Within DD-RSH-CAM, substitutional lithium on the mercury site in HgCd2Te3 [Cmc21] is found to have a transition level above valence band (0/-1) of 0.04 eV and a transition level below conduction band (0/-1) of 1.36 eV.
Within r²SCAN with HSE06 band edges, C on As's site in CuGa3As2Se2 [P-4m2] is found to have a transition level above valence band (0/-1) of 0.05 eV and a transition level below conduction band (0/-1) of 0.92 eV.